orthorhombic Al₄NiBa [No. 51] by r2SCAN => σ_abs/V for a small spherical nanoparticle in water at λ = 400–700 nm 13 μm²/μm³, σ_abs/V for a small spherical nanoparticle in water at λ = 700–1350 nm 5.0 μm²/μm³